Calculated properties

- Sn2Sb4S3Te5 (Pm): DFT-LDA unit cell volume 395.8 Å³, number of formula units Z 1, volume per atom 28.27 Å³
- Au2SiS3 (Cmc21): r²SCAN volume of the conventional unit cell 573.5 Å³, number of atoms in the cell 24, volume per atom 23.90 Å³
- Ba2LiScO4 (P4/mmm): GGA-PBEsol unit cell volume 135.1 Å³, number of atoms in the cell 8
- Rb2CaNpO6 (Fm-3m): r²SCAN conventional cell volume 650.8 Å³, number of atoms in the cell 40
- K2NiF4-type Ba2SnO4: rigid-ion Morse (force field) unit cell volume (14 atoms) 229.0 Å³
- V4Mo3Cr2 (C2/m): r²SCAN cell volume (18 atoms) 243.9 Å³
- ZrGa (I41/amd): r²SCAN unit cell volume (Z = 8) 307.2 Å³
- WO3 (P6/mmm): r²SCAN+SOC conventional cell volume (Z = 1) 42.39 Å³, volume per atom 10.60 Å³
- rutile FeF2: GGA-PBEsol unit cell volume (6 atoms) 71.83 Å³, volume per atom 11.97 Å³
- Tl2WO6 (P321): r²SCAN+U unit cell volume 720.4 Å³, number of atoms in the cell 54, volume per atom 13.34 Å³
- KZr14S12 (Cmmm): r²SCAN unit cell volume (Z = 2) 1099 Å³
- MnFePd3 (I41/amd): r²SCAN cell volume V 575.2 Å³, number of formula units Z 8, volume per atom 14.38 Å³
- VMo(BO3)2 (R-3): r²SCAN+U unit cell volume (hexagonal axes) 287.1 Å³, number of formula units Z 3, volume per atom 9.570 Å³
- LaNbO4 (Pmc21): MACE-MPA-0 (machine-learned potential) unit-cell volume 167.8 Å³, number of atoms in the cell 12, volume per atom 13.98 Å³
- GeNbSi2C3Sn (Cm): r²SCAN+SOC unit cell volume 244.2 Å³, number of formula units Z 2
- CaSb2TiO6 (R3): r²SCAN cell volume V (hexagonal axes, Z = 3) 457.2 Å³
- BaCuS4 (P4/m): r²SCAN+rVV10 unit-cell volume 152.9 Å³, number of atoms in the cell 6
- YBiTe (P4/nmm): PET-OMat-S (machine-learned potential) volume of the unit cell 181.5 Å³, number of atoms in the cell 6
- ZnO (F-43m): rigid-ion Morse (force field) unit-cell volume (Z = 4) 93.27 Å³, volume per atom 11.66 Å³
- Ru4Cu5Al3 (P3m1): MACE-MPA-0 (machine-learned potential) unit cell volume (Z = 1) 157.8 Å³
- Th2CN (P4/mmm): r²SCAN unit cell volume 73.56 Å³, number of atoms in the cell 4, volume per atom 18.39 Å³
- Rh3Zn2Si (Cmmm): r²SCAN unit cell volume 311.8 Å³, number of atoms in the cell 24
- La2TaNbO8 (C2): r²SCAN unit-cell volume (24 atoms) 332.4 Å³, volume per atom 13.85 Å³
- CsRbGe2Cl6 (P4/mmm): GGA-PBEsol conventional cell volume 280.5 Å³, number of formula units Z 1